1. CaCoGeSi2 (I4mm): DFT-HSE06 bulk modulus 108 GPa
2. Zr2ZnB2 (Cmmm): DFT-r2SCAN colour CIELAB (L*) 74, colour CIELAB (a*) -1, colour CIELAB (b*) 2, colour CIELAB (C*) 3
3. CuHg2GaS4 (I-42m): DFT-HSE06 calculated least direct gap 1.03 eV, calculated band gap with spin-orbit coupling 1.02 eV
4. Al2TeSe2 (I4_1md), H_{i} center: DD-RSH-CAM transition level above valence band (+1/-1) 1.74 eV, transition level below conduction band (+1/-1) 2.05 eV